According to r2SCAN with HSE06 band edges, an oxygen vacancy in mercury cadmium oxide (HgCdO2) in C2/m, #12 (in equilibrium with the phases into which the crystal would decompose) (remark: further charges may be stable; The perfect crystal gains by a distortion that a defect or a carrier set off in another calculation, so it is probably unstable at 0 K, and these numbers are for the undistorted form) has a ΔHf (EF = E_VBM + Eg/2) of 0.81 eV.
According to r2SCAN with HSE06 band edges, substitutional bromine on the selenium site in bismuth rhodium selenide (BiRhSe) in P213, #198 (in the growth that favours it most) (remark: further charges may be stable) has a ΔHf (EF = E_VBM + Eg/2) of 0.60 eV.